Calculated properties

[GGA-PBEsol] rhombohedral Li2TaNbS6 [R3]: unit cell volume (hexagonal axes) = 567.3 Å³, number of formula units Z = 3
[r²SCAN+rVV10] rhombohedral TaHSe2 [R3m]: unit cell volume (hexagonal axes, 12 atoms) = 203.8 Å³
[MACE-MPA-0 (machine-learned potential)] orthorhombic Hf4CN [Cmmm]: cell volume (12 atoms) = 191.6 Å³
[HSE] KNaCu4P2 [R3m]: cell volume (hexagonal axes, 24 atoms) = 582.2 Å³
[r²SCAN] tetragonal ZrIr2Zn [P4/mmm]: volume of the unit cell (Z = 1) = 62.80 Å³
[PET-OMAD-S (machine-learned potential)] Pt2CuZn [I4/mmm]: unit-cell volume (Z = 2) = 108.5 Å³
[revPBE+D3(BJ)] rhombohedral KBiO2 [R-3m]: unit cell volume (hexagonal axes, 12 atoms) = 210.2 Å³
[SevenNet-0 (machine-learned potential)] B-type Sc2O3 [C2/m]: conventional cell volume = 340.1 Å³, number of formula units Z = 6